Calculated properties

compound, space group, method, remark, result
In2O2(CO3), Cm, DFT (r2SCAN), -, total spin moment 0.00 μB per formula unit
Zr7Pd16InGa8, Fm-3m, DFT-PBEsol, -, magnetic moment 0.00 μB per formula unit
Y3GaS2, Immm, DFT (r2SCAN), -, magnetic moment per formula unit 0.00 μB
Zr5Sb4, P6_3/mcm, r2SCAN+rVV10, -, magnetic moment 0.00 μB/formula unit
Ag3Rh3Co6Al4, Cm, DFT (r2SCAN), another spin order may be lower, magnetic moment per formula unit 11.04 μB
CaHo2Ni2, C2/m, DFT (r2SCAN), 4f moments left out, net magnetic moment 0.00 μB per formula unit
CoAlSi, Cmce, DFT (r2SCAN), -, total spin moment 0.00 μB per formula unit
Sr6La2Al4O15, Cmc21, DFT (r2SCAN), -, total spin moment per formula unit 0.00 μB